DFT results

- bixbyite indium(III) oxide in Ia-3, No. 206, In-site Ga: DFT-HSE06 (remark: shallow levels aren't counted) max. stable charge state 1 e, lower limit of the stable charge-state range 0 e
- aluminum nitride (AlN), N-site As: DFT-HSE06 (remark: As_N can rearrange into a lower defect; shallow levels aren't counted) max. stable charge state 3 e, lower limit of the stable charge-state range 0 e